* HgAg2GeTe3S [Cm, #8]: DFT-HSE06 n-type Fermi surface complexity factor N_v*K* from HSE06 0.9, effective mass m* of electrons along the axis of smallest mass from the HSE06 hybrid functional 0.12 m0, effective mass m* of electrons along the axis of largest mass from the HSE06 hybrid functional 0.26 m0, smallest HSE06 direct gap between the first and second conduction bands near the band edge 1.22 eV, assured electron complexity factor (HSE06) 0.9, assured m*_DOS,e (HSE06) 0.15 m0